{"formula": "Cd3ZnSe2Te2", "sg": "P3m1", "xc": "SevenNet-l3i5+D3(BJ) (machine-learned potential)", "volume of the unit cell [Å³]": 240.6, "number of atoms in the cell": 8}
{"formula": "PdAl3", "sg": "Pnma", "xc": "r²SCAN", "volume of the unit cell (16 atoms) [Å³]": 259.4}